With r²SCAN, we obtain for InPt5 (space group Cmmm) a real relative permittivity (n² − k²) at 633 nm of -11 and an imaginary permittivity ε″ at 633 nm of 28.

Calculations on a defect pair of a substitutional Zn impurity and interstitial Li in Si-I with HSE (remark: shallow levels aren't counted) yield a highest stable charge state of 0 e and a lowest stable q of -1 e.

With r²SCAN with HSE06 band edges, we obtain for a Cr substitutional on Ga in AlGaO3 (space group R32) (in the growth that favours it most) (remark: further charges may be stable) a formation energy at the VBM for charge state +2 of -2.88 eV, a formation energy at the VBM for charge state +1 of -1.88 eV, a formation energy at the VBM for charge state 0 of -0.03 eV and a formation energy at the VBM for charge state -1 of 5.96 eV.

Calculations on the (10-11) surface of BaYPt2Zn2 (space group P-3m1) (ending in Pt over Zn) with r²SCAN yield an E_vac − E_F of 3.45 eV.